{"formula": "Ca2 Ga2 Si2 Sr1", "sg": "Immm", "xc": "r2SCAN", "theoretical VBM–CBM gap [eV]": 0.00}